First-principles data

VMnLa2O6 (No. 123) / MACE-MPA-0 (machine-learned potential) / unit cell volume 123.8 Å³ / number of formula units Z 1
ScSbTe3 (No. 160) / PBE+D3(BJ) / unit cell volume (hexagonal axes, Z = 3) 447.3 Å³
RuCuO3 (No. 204) / r2SCAN+U / unit cell volume 403.2 Å³ / number of formula units Z 8
Hf3Si2 (P4/mbm) / PBE0 / unit cell volume (Z = 2) 180.5 Å³ / volume per atom 18.05 Å³
CdSnTe2 (No. 115) / DFT-PBEsol / unit cell volume (8 atoms) 310.1 Å³
FeNiLa3S7 (No. 173) / DFT-r2SCAN / unit cell volume (24 atoms) 539.8 Å³
Cu4PtTa (No. 216) / DFT-PBEsol / unit cell volume 302.7 Å³ / number of formula units Z 4 / volume per atom 12.61 Å³
Ti2MgO4 (No. 227) / MACE-MPA-0 (machine-learned potential) / unit cell volume (56 atoms) 621.2 Å³